Simulation summary

CrBaTeO6 in C2, monoclinic | r²SCAN and HSE06 (remark: signs depend on the cell's orientation) | piezoelectric strain coefficient (d14): 24.3 pC/N | piezoelectric strain coefficient (d16): 28.7 pC/N | piezoelectric strain coefficient (d21): -2.1 pC/N | piezoelectric strain coefficient (d22): 3.1 pC/N | piezoelectric strain coefficient (d23): 1.0 pC/N | piezoelectric strain coefficient (d25): 3.7 pC/N
OsY2B6 in Pbam, orthorhombic | r2SCAN | permittivity at 633 nm (ε1): 15 | permittivity at 633 nm (ε2): 14
Cu3Ba2O5 in Immm, orthorhombic | r2SCAN (remark: without LO-TO splitting) | highest zone-center phonon: 520 cm-1
ordered Ga0.5Al0.5Sb in R3m, rhombohedral, substitutional silicon on the gallium site, at the allowed chemical potentials that minimize its formation energy | r²SCAN+rVV10 with HSE06 band edges | formation energy with Fermi level at valence band top (charge +1): 0.23 eV | formation energy with Fermi level at valence band top (charge 0): 1.27 eV | formation energy with Fermi level at valence band top (charge -1): 2.81 eV
In3Cu in Pnma, orthorhombic | r2SCAN | electrons per atom (filled shells, Cu 3d): 9.7 | band centre from the Fermi level (filled shells, Cu 3d): -3.50 eV | electrons per atom (filled shells, In 5s): 1.3 | band centre from the Fermi level (filled shells, In 5s): -4.97 eV | electrons per atom (filled shells, In 5p): 1.9 | band centre from the Fermi level (filled shells, In 5p): -3.70 eV
Ga3In4Te6Se in P-1, triclinic | PBEsol | density of states within about 0.4 eV of the Fermi level: 0.444 states/eV per atom | shear modulus (Hill average): 20.66 GPa | Young's modulus (Hill average): 54.71 GPa | Poisson's ratio (Hill average): 0.324 | longitudinal speed of sound in a polycrystal: 3.423 km/s | transverse speed of sound in a polycrystal: 1.746 km/s
lanthanum yttrium sulfide in Pnma, orthorhombic | r2SCAN | electron Frohlich coupling: 1.21 | electron polaron binding: 45 meV | electron polaron mass: 0.58 m_e | mean longitudinal polar phonon: 37 meV
PbFeCu in P4/nmm, tetragonal | HSE06 | density of states within about 0.2 eV of the Fermi level: 0.410 states/eV per atom | spin polarisation near the Fermi level: -39.36 % | largest spin moment on one atom: 3.141 μB
L10 PdNi in P4/mmm, tetragonal | r2SCAN | formation energy: 0.04 eV/atom
YMgTl in P-62m, electrons | r²SCAN with spin–orbit coupling (remark: The undoped crystal's own electrons and holes change the coefficient by 10 μV/K or more up to 10²⁰ per cm³ at 300 K, up to 10²¹ at 600 K and up to 10²¹ at 900 K, and the second set's often at heavier doping and lower temperature too. Those values hang on the overlap, and on giving electrons and holes the same relaxation time. r2SCAN can close a real gap. HSE06 gives these bands no gap) | Seebeck coefficient at 600 K (doping 1e+18 per cm³): -35 μV/K | Seebeck coefficient at 600 K (doping 1e+19 per cm³): -36 μV/K | Seebeck coefficient at 600 K (doping 1e+20 per cm³): -44 μV/K | Seebeck coefficient at 600 K (doping 1e+21 per cm³): -64 μV/K
ordered Ba0.5Sr0.5Te in R3m, rhombohedral | PBEsol | volume: 39.0 Å³/atom
Zn2Cu2Ca3P4 in P-3m1, trigonal, temperature: 300 K | r2SCAN | frequency below which heat is carried in 100 nm grains (50%): 86 cm-1 | frequency below which heat is carried in 100 nm grains (90%): 150 cm-1